Calculated properties

Task: estimate the r2SCAN result for Hf₄Co₇Ge₆ in Im3̄m, cubic.
Answer: total spin moment per formula unit 0.99 μB

Task: estimate the r2SCAN result for LiIn₃Mn₄Sn₄ in I4mm, tetragonal (remark: another spin order may be lower).
Answer: total spin moment per formula unit 14.76 μB

Q: What does r2SCAN give for double perovskite Sr₂CdTeO₆?
A: The total spin moment per formula unit is 0.00 μB.

Q: What does r2SCAN give for GaAl3N4 in I-42m?
A: The total spin moment per formula unit is 0.00 μB.

Q: What does vdW-DF-cx give for CaC2-type KO₂?
A: The total spin moment per formula unit is 1.00 μB.

Task: estimate the PBE result for Li₂SrSi₂ in I4/mmm, tetragonal.
Answer: total spin moment per formula unit 0.00 μB

Task: estimate the PBE result for ScCoGa5 in P4/mmm.
Answer: total spin moment per formula unit 0.00 μB

Task: estimate the r2SCANh result for wolframite InTaO₄ in P2/c, monoclinic.
Answer: total spin moment per formula unit 0.00 μB

Task: estimate the HSE06 result for Ti2Co in I4/mmm.
Answer: total spin moment per formula unit 0.51 μB

Q: What does r2SCAN+rVV10 give for RbCoI₃ in Pm3̄m, cubic?
A: The total spin moment per formula unit is 0.00 μB.

Q: What does HSE06 give for CrSeBr in C2/m, monoclinic (remark: another spin order may be lower)?
A: The total spin moment per formula unit is 3.0 μB.

Task: estimate the PBEsol result for LuScRu₂ in Fm3̄m, cubic.
Answer: total spin moment per formula unit 0.00 μB

Q: What does r2SCANh give for Ac₄AsP₃ in Pm3̄m, cubic?
A: The total spin moment per formula unit is 0.00 μB.

Q: What does r2SCAN give for SrZrPt in F4̄3m, cubic (remark: the magnetic order is undecided)?
A: The total spin moment per formula unit is 0.00 μB.

Task: estimate the r2SCAN+U result for NiCoCrO₄ in P4₁22, tetragonal.
Answer: total spin moment per formula unit 1.00 μB

Task: estimate the r2SCAN result for Y₃ScSn₂ in Ibam, orthorhombic.
Answer: total spin moment per formula unit 0.14 μB

Q: What does r2SCAN give for BaSrPt₂C₆ in P6mm, hexagonal?
A: The total spin moment per formula unit is 0.00 μB.

Task: estimate the r2SCAN result for Sr₂NiNbO₆ in I4/m, tetragonal (remark: the magnetic order is undecided).
Answer: total spin moment per formula unit 1.0 μB

Task: estimate the r2SCANh result for Mg₄TeSe₂S in Pmn2₁, orthorhombic.
Answer: total spin moment per formula unit 0.00 μB

Q: What does r2SCAN give for TaB in Cmcm, orthorhombic?
A: The total spin moment per formula unit is 0.00 μB.

Q: What does PBEsol give for LaNi4Be in P-6m2?
A: The total spin moment per formula unit is 0.00 μB.

Task: estimate the r2SCAN+rVV10 result for CeAuSb2 in P4/nmm (remark: the magnetic order is undecided).
Answer: total spin moment per formula unit 0.78 μB

Q: What does r2SCAN give for TaNbCo₄ in P6₃mc, hexagonal (remark: another spin order may be lower)?
A: The total spin moment per formula unit is 7.25 μB.

Q: What does r2SCAN+rVV10 give for Mg4VO5 in I4/m?
A: The total spin moment per formula unit is 0.00 μB.

Task: estimate the PBEsol result for Ba₂Fe₂OS₂F₂ in I4/mmm, tetragonal (remark: other calculations of this phase find no net moment).
Answer: total spin moment per formula unit 7.47 μB

Task: estimate the r2SCAN result for IrTaO₄ in Cmmm, orthorhombic.
Answer: total spin moment per formula unit 0.00 μB

Task: estimate the r2SCAN+rVV10 result for Zn(IO₃)₂ in P3, trigonal.
Answer: total spin moment per formula unit 0.00 μB

Task: estimate the r2SCAN result for Sc₂Ni₃P₄ in P4̄m2, tetragonal.
Answer: total spin moment per formula unit 0.00 μB

Q: What does r2SCAN give for ZrNb₅C₆ in C2/m, monoclinic?
A: The total spin moment per formula unit is 0.00 μB.

Task: estimate the r2SCAN result for Zr₄CuO₂ in Cmcm, orthorhombic.
Answer: total spin moment per formula unit 0.00 μB

Q: What does PBE give for CsNbN₂ in I4̄2d, tetragonal?
A: The total spin moment per formula unit is 0.00 μB.

Q: What does r2SCAN give for HfIrGa5 in P4/mmm?
A: The total spin moment per formula unit is 0.00 μB.